Calculated properties

| Crystal | Space group | Case | Theory | Result |
|---|---|---|---|---|
| Cu₂ZnSi₀.₇₅Ge₀.₂₅Te₄ | #121 | random alloy | HSE06 hybrid DFT | calculated electronic band gap Eg with SOC included 0.64 eV; calculated minimum vertical gap between the valence and conduction bands 0.93 eV; calculated bowing parameter b of the energy gap 0.38 eV |
| Pb₂NiZr₆ | #189 | - | r2SCAN meta-GGA | calculated electronic band gap Eg with SOC included 0.00 eV |
| PtCa₄N | #15 | - | r2SCAN meta-GGA | calculated electronic band gap Eg with SOC included 0.00 eV |
| GaAu₈ | #139 | - | r2SCAN meta-GGA | calculated electronic band gap Eg with SOC included 0.00 eV |